Calculated properties

Task: estimate the r²SCAN result for Ge1 La2 Pd2 (C2/c, no. 15) (remark: metallic, and in good metals electrons carry most of the heat).
Answer: bulk-to-shear modulus ratio 3.34, longitudinal sound velocity v_L 3.85 km s⁻¹, transverse speed of sound 1.78 km s⁻¹, mean acoustic wave velocity 2.01 km s⁻¹, T_D 211 K and minimum lattice thermal conductivity 0.52 W/(m K)

Task: estimate the r²SCAN result for ScRuRhGa (Pmmm) (remark: metallic, and in good metals electrons carry most of the heat).
Answer: bulk-to-shear modulus ratio 2.30, longitudinal sound velocity v_L 5.66 km s⁻¹, transverse speed of sound 2.97 km s⁻¹, mean acoustic wave velocity 3.32 km s⁻¹, T_D 403 K and minimum lattice thermal conductivity 1.1 W/(m K)

Q: What does r²SCAN give for Ag2 Ir3 O8 (C2/m, no. 12)?
A: The bulk-to-shear modulus ratio is 3.39, the longitudinal sound velocity v_L is 3.62 km s⁻¹, the transverse speed of sound is 1.66 km s⁻¹, the mean acoustic wave velocity is 1.88 km s⁻¹, the T_D is 237 K and the minimum lattice thermal conductivity is 0.70 W/(m K).

Task: estimate the r²SCAN result for C2 Co1 Nb4 S4 (P2/m, no. 10) (remark: metallic, and in good metals electrons carry most of the heat).
Answer: bulk-to-shear modulus ratio 1.51, longitudinal sound velocity v_L 6.43 km s⁻¹, transverse speed of sound 3.82 km s⁻¹, mean acoustic wave velocity 4.23 km s⁻¹, T_D 514 K and minimum lattice thermal conductivity 1.3 W/(m K)

Q: What does r²SCAN give for B6 Ba7 O18 Zr1 (R-3, no. 148)?
A: The bulk-to-shear modulus ratio is 1.92, the longitudinal sound velocity v_L is 4.51 km s⁻¹, the transverse speed of sound is 2.50 km s⁻¹, the mean acoustic wave velocity is 2.79 km s⁻¹, the T_D is 336 K and the minimum lattice thermal conductivity is 0.87 W/(m K).

Task: estimate the r²SCAN result for Co1 Dy1 Si1 (Pnma, no. 62) (remark: metallic, and in good metals electrons carry most of the heat).
Answer: bulk-to-shear modulus ratio 1.55, longitudinal sound velocity v_L 4.62 km s⁻¹, transverse speed of sound 2.72 km s⁻¹, mean acoustic wave velocity 3.02 km s⁻¹, T_D 353 K and minimum lattice thermal conductivity 0.86 W/(m K)

Q: What does r²SCAN give for Fe2C2N3H3F5 (C2/c)?
A: The bulk-to-shear modulus ratio is 2.29, the longitudinal sound velocity v_L is 5.79 km s⁻¹, the transverse speed of sound is 3.04 km s⁻¹, the mean acoustic wave velocity is 3.40 km s⁻¹, the T_D is 459 K and the minimum lattice thermal conductivity is 1.4 W/(m K).

Q: What does r²SCAN give for Fe1 Ru5 (Amm2, no. 38) (remark: metallic, and in good metals electrons carry most of the heat)?
A: The bulk-to-shear modulus ratio is 1.76, the longitudinal sound velocity v_L is 6.63 km s⁻¹, the transverse speed of sound is 3.77 km s⁻¹, the mean acoustic wave velocity is 4.19 km s⁻¹, the T_D is 527 K and the minimum lattice thermal conductivity is 1.4 W/(m K).

Task: estimate the r2SCAN+rVV10 result for Mn1 Rh1 Se2 (Pmm2, no. 25) (remark: metallic, and in good metals electrons carry most of the heat).
Answer: bulk-to-shear modulus ratio 2.16, longitudinal sound velocity v_L 2.95 km s⁻¹, transverse speed of sound 1.58 km s⁻¹, mean acoustic wave velocity 1.77 km s⁻¹, T_D 192 K and minimum lattice thermal conductivity 0.45 W/(m K)

Task: estimate the r²SCAN result for Cu1 Mg1 O2 (I4_1/amd, no. 141).
Answer: bulk-to-shear modulus ratio 1.77, longitudinal sound velocity v_L 7.28 km s⁻¹, transverse speed of sound 4.13 km s⁻¹, mean acoustic wave velocity 4.60 km s⁻¹, T_D 641 K and minimum lattice thermal conductivity 1.9 W/(m K)

Q: What does r²SCAN give for Pd5Ge (Cmmm) (remark: metallic, and in good metals electrons carry most of the heat)?
A: The bulk-to-shear modulus ratio is 5.27, the longitudinal sound velocity v_L is 4.43 km s⁻¹, the transverse speed of sound is 1.72 km s⁻¹, the mean acoustic wave velocity is 1.95 km s⁻¹, the T_D is 237 K and the minimum lattice thermal conductivity is 0.73 W/(m K).

Task: estimate the r2SCAN+rVV10 result for CuIn3Sb2Te2 (P-4m2).
Answer: bulk-to-shear modulus ratio 2.26, longitudinal sound velocity v_L 3.64 km s⁻¹, transverse speed of sound 1.92 km s⁻¹, mean acoustic wave velocity 2.15 km s⁻¹, T_D 201 K and minimum lattice thermal conductivity 0.41 W/(m K)

Task: estimate the r²SCAN result for gamma-yttrium disilicate.
Answer: bulk-to-shear modulus ratio 2.16, longitudinal sound velocity v_L 7.56 km s⁻¹, transverse speed of sound 4.04 km s⁻¹, mean acoustic wave velocity 4.52 km s⁻¹, T_D 573 K and minimum lattice thermal conductivity 1.6 W/(m K)

Q: What does r²SCAN give for Al2 Sc9 Zr1 (P4/mmm, no. 123) (remark: metallic, and in good metals electrons carry most of the heat)?
A: The bulk-to-shear modulus ratio is 1.80, the longitudinal sound velocity v_L is 5.75 km s⁻¹, the transverse speed of sound is 3.25 km s⁻¹, the mean acoustic wave velocity is 3.61 km s⁻¹, the T_D is 380 K and the minimum lattice thermal conductivity is 0.85 W/(m K).

Q: What does r²SCAN give for Ga2 Ni1 Rh3 (P-3m1, no. 164) (remark: metallic, and in good metals electrons carry most of the heat)?
A: The bulk-to-shear modulus ratio is 2.31, the longitudinal sound velocity v_L is 5.67 km s⁻¹, the transverse speed of sound is 2.97 km s⁻¹, the mean acoustic wave velocity is 3.33 km s⁻¹, the T_D is 419 K and the minimum lattice thermal conductivity is 1.2 W/(m K).

Task: estimate the r2SCAN+rVV10 result for thallium lead iodide (TlPbI3) (Cmcm, no. 63).
Answer: bulk-to-shear modulus ratio 3.21, longitudinal sound velocity v_L 2.19 km s⁻¹, transverse speed of sound 1.03 km s⁻¹, mean acoustic wave velocity 1.16 km s⁻¹, T_D 100 K and minimum lattice thermal conductivity 0.20 W/(m K)

Q: What does r2SCAN+U give for rubidium cobalt fluoride (RbCoF3) (Cmcm, no. 63)?
A: The bulk-to-shear modulus ratio is 2.12, the longitudinal sound velocity v_L is 4.79 km s⁻¹, the transverse speed of sound is 2.58 km s⁻¹, the mean acoustic wave velocity is 2.88 km s⁻¹, the T_D is 351 K and the minimum lattice thermal conductivity is 0.93 W/(m K).
Experiment gives RbCoF3 (cubic perovskite, Pm-3m) a transverse speed of sound of 2.888 km/s (295 K, Hill average of single-crystal elastic constants, ultrasonic pulse). Experiment gives RbCoF3 (perovskite (cubic), Pm-3m) a longitudinal speed of sound of 5.286 km/s (295 K, Hill average from single-crystal constants, ultrasonic pulse) and a Debye temperature of 397.3 K (295 K, from elastic constants, from room-temperature elastic constants, Hill average).

Q: What does r²SCAN give for Cu4 Si6 Ti3 (I4/mmm, no. 139) (remark: metallic, and in good metals electrons carry most of the heat)?
A: The bulk-to-shear modulus ratio is 1.62, the longitudinal sound velocity v_L is 6.98 km s⁻¹, the transverse speed of sound is 4.06 km s⁻¹, the mean acoustic wave velocity is 4.51 km s⁻¹, the T_D is 564 K and the minimum lattice thermal conductivity is 1.5 W/(m K).

Q: What does r²SCAN give for Au4 Ca5 Zn1 (P4/mmm, no. 123) (remark: metallic, and in good metals electrons carry most of the heat)?
A: The bulk-to-shear modulus ratio is 2.50, the longitudinal sound velocity v_L is 3.26 km s⁻¹, the transverse speed of sound is 1.66 km s⁻¹, the mean acoustic wave velocity is 1.86 km s⁻¹, the T_D is 193 K and the minimum lattice thermal conductivity is 0.45 W/(m K).

Q: What does r²SCAN give for B4 Ce1 Cr1 (Pbam, no. 55) (remark: metallic, and in good metals electrons carry most of the heat)?
A: The bulk-to-shear modulus ratio is 1.01, the longitudinal sound velocity v_L is 8.51 km s⁻¹, the transverse speed of sound is 5.56 km s⁻¹, the mean acoustic wave velocity is 6.09 km s⁻¹, the T_D is 835 K and the minimum lattice thermal conductivity is 2.3 W/(m K).

Task: estimate the r²SCAN result for BaMgNiH4 (P213).
Answer: bulk-to-shear modulus ratio 1.67, longitudinal sound velocity v_L 4.66 km s⁻¹, transverse speed of sound 2.69 km s⁻¹, mean acoustic wave velocity 2.99 km s⁻¹, T_D 380 K and minimum lattice thermal conductivity 1.0 W/(m K)

Q: What does r²SCAN give for Ge2 Ir1 Rh1 Y1 (I-4m2, no. 119) (remark: metallic, and in good metals electrons carry most of the heat)?
A: The bulk-to-shear modulus ratio is 1.95, the longitudinal sound velocity v_L is 5.11 km s⁻¹, the transverse speed of sound is 2.82 km s⁻¹, the mean acoustic wave velocity is 3.14 km s⁻¹, the T_D is 360 K and the minimum lattice thermal conductivity is 0.89 W/(m K).

Task: estimate the r²SCAN result for Cu2 Fe1 Se4 Si1 (I-42m, no. 121).
Answer: bulk-to-shear modulus ratio 2.49, longitudinal sound velocity v_L 4.60 km s⁻¹, transverse speed of sound 2.35 km s⁻¹, mean acoustic wave velocity 2.63 km s⁻¹, T_D 284 K and minimum lattice thermal conductivity 0.68 W/(m K)

Q: What does r²SCAN give for Sr2RuN2 (I4/mmm) (remark: metallic, and in good metals electrons carry most of the heat)?
A: The bulk-to-shear modulus ratio is 1.88, the longitudinal sound velocity v_L is 4.88 km s⁻¹, the transverse speed of sound is 2.72 km s⁻¹, the mean acoustic wave velocity is 3.03 km s⁻¹, the T_D is 337 K and the minimum lattice thermal conductivity is 0.80 W/(m K).

Task: estimate the r²SCAN result for S2 Sc1 Tl1 (P6_3/mmc, no. 194).
Answer: bulk-to-shear modulus ratio 1.78, longitudinal sound velocity v_L 4.17 km s⁻¹, transverse speed of sound 2.36 km s⁻¹, mean acoustic wave velocity 2.62 km s⁻¹, T_D 274 K and minimum lattice thermal conductivity 0.61 W/(m K)

Q: What does r²SCAN give for La1 Sr2 Y1 (P4mm, no. 99) (remark: metallic, and in good metals electrons carry most of the heat)?
A: The bulk-to-shear modulus ratio is 1.79, the longitudinal sound velocity v_L is 2.99 km s⁻¹, the transverse speed of sound is 1.69 km s⁻¹, the mean acoustic wave velocity is 1.88 km s⁻¹, the T_D is 157 K and the minimum lattice thermal conductivity is 0.28 W/(m K).

Q: What does r²SCAN give for Ca1 Li2 S4 Si1 (I-42m, no. 121)?
A: The bulk-to-shear modulus ratio is 1.93, the longitudinal sound velocity v_L is 5.99 km s⁻¹, the transverse speed of sound is 3.32 km s⁻¹, the mean acoustic wave velocity is 3.70 km s⁻¹, the T_D is 410 K and the minimum lattice thermal conductivity is 0.98 W/(m K).

Q: What does r2SCAN+rVV10 give for C12H9ClMnN8 (P-1, no. 2)?
A: The bulk-to-shear modulus ratio is 3.03, the longitudinal sound velocity v_L is 3.48 km s⁻¹, the transverse speed of sound is 1.66 km s⁻¹, the mean acoustic wave velocity is 1.87 km s⁻¹, the T_D is 251 K and the minimum lattice thermal conductivity is 0.77 W/(m K).

Task: estimate the r²SCAN result for Rb1 Sn1 (I4_1/acd, no. 142).
Answer: bulk-to-shear modulus ratio 1.63, longitudinal sound velocity v_L 2.43 km s⁻¹, transverse speed of sound 1.41 km s⁻¹, mean acoustic wave velocity 1.57 km s⁻¹, T_D 134 K and minimum lattice thermal conductivity 0.24 W/(m K)

Q: What does r2SCAN+rVV10 give for C4H20B20Te4 (P-1, no. 2)?
A: The bulk-to-shear modulus ratio is 1.66, the longitudinal sound velocity v_L is 2.92 km s⁻¹, the transverse speed of sound is 1.69 km s⁻¹, the mean acoustic wave velocity is 1.87 km s⁻¹, the T_D is 249 K and the minimum lattice thermal conductivity is 0.70 W/(m K).

Q: What does r²SCAN give for Ir2 Mg1 Pt1 Y3 Zn2 (Amm2, no. 38) (remark: metallic, and in good metals electrons carry most of the heat)?
A: The bulk-to-shear modulus ratio is 2.98, the longitudinal sound velocity v_L is 4.11 km s⁻¹, the transverse speed of sound is 1.98 km s⁻¹, the mean acoustic wave velocity is 2.22 km s⁻¹, the T_D is 246 K and the minimum lattice thermal conductivity is 0.62 W/(m K).

Q: What does r2SCAN+rVV10 give for Cr2 Ge1 Te6 (P-31m, no. 162) (remark: metallic, and in good metals electrons carry most of the heat)?
A: The bulk-to-shear modulus ratio is 2.57, the longitudinal sound velocity v_L is 3.36 km s⁻¹, the transverse speed of sound is 1.70 km s⁻¹, the mean acoustic wave velocity is 1.90 km s⁻¹, the T_D is 190 K and the minimum lattice thermal conductivity is 0.42 W/(m K).